Simulation summary

Within r2SCAN, CeTiGe (space group I4/mmm) is found to have a plasma frequency of 1.69 eV, a rms Fermi velocity of 2.46 ×10⁵ m/s, a resistivity times mean free path of 47.8 ×10⁻¹⁶ Ω m², a lowest plasma frequency of 1.03 eV, a highest plasma frequency of 1.94 eV and a resistivity times mean free path along best axis of 36.8 ×10⁻¹⁶ Ω m². VMo (space group Imma) (on the lattice of NbMo) was studied in r2SCAN, where its calculated band gap equals 0.00 eV.